Computed values

| compound | space group | system | theory | result |
|---|---|---|---|---|
| CoZr<sub>6</sub>Ge<sub>2</sub> | #189 | - | DFT (r2SCAN) | hull distance 47 meV atom⁻¹; cohesive energy (E<sub>coh</sub>) 5.74 eV/atom; density of states at the Fermi level 1.13 per eV per atom; γ<sub>bare</sub> 23.85 mJ/(mol K²); theoretical density 7.08 g cm⁻³ |
| NiY<sub>4</sub>S<sub>3</sub> | #13 | - | DFT (r2SCAN) | hull distance 29 meV atom⁻¹; cohesive energy (E<sub>coh</sub>) 5.54 eV/atom; density of states at the Fermi level 0.40 per eV per atom; γ<sub>bare</sub> 7.52 mJ/(mol K²); theoretical density 4.91 g cm⁻³ |
| MnFe<sub>2</sub> | #12 | -1.5% uniaxial strain parallel to [010] | PBEsol+DMFT | Sommerfeld coefficient γ 24.378 mJ/(mol K²) |
| InNi<sub>2</sub>Mg | #123 | - | PBEsol+DMFT | Sommerfeld coefficient γ 6.328 mJ/(mol K²) |